Calculated properties

At the r2SCAN+rVV10 level, orthorhombic Bi2Se3 [Pnma] shows a unit cell volume of 568.8 Å³, a number of formula units Z of 4 and a volume per atom of 28.44 Å³. At the DFT-PBEsol level, TaTi5 [#189] shows a cell volume (Z = 1) of 101.6 Å³ and a volume per atom of 16.94 Å³. At the DFT-PBEsol level, Bi2LaLi3 [#164] shows a conventional cell volume of 142.8 Å³ and a number of atoms in the cell of 6. At the DFT (LDA) level, SnHgMg2 [#225] shows a unit cell volume of 339.1 Å³ and a number of atoms in the cell of 16. According to DFT-r2SCAN, Be8Na5RbO11 [#2] has a volume of the unit cell (Z = 2) of 537.0 Å³ and a volume per atom of 10.74 Å³. According to MACE-MPA-0 (machine-learned potential), Ta3WVC5 [Imm2] has a unit cell volume of 213.6 Å³ and a number of formula units Z of 2. According to rev-vdW-DF2, ZrSnSe4 [#82] has a cell volume of 375.1 Å³, a number of atoms in the cell of 12 and a volume per atom of 31.26 Å³. According to DFT-PBE, MoSiC2 [#156] has a volume of the conventional unit cell (4 atoms) of 46.93 Å³. According to DFT-r2SCAN, lithium bismuthate [#161] has a cell volume (hexagonal axes) of 350.5 Å³ and a number of formula units Z of 6. At the DFT (LDA) level, Mo3Nb [#10] shows a unit cell volume of 62.42 Å³, a number of formula units Z of 1 and a volume per atom of 15.61 Å³. According to DFT-PBEsol, Ag4LuLa3O4 [#107] has a cell volume of 470.8 Å³ and a number of formula units Z of 2. According to DFT (LDA), manganese(II) sulfide [#166] has a cell volume (hexagonal axes, 6 atoms) of 92.04 Å³ and a volume per atom of 15.34 Å³.